We ran MS0 on Y<sub>2</sub>ZnSb<sub>4</sub> [P-4m2] and found that its formation energy per atom is -0.73 eV/atom.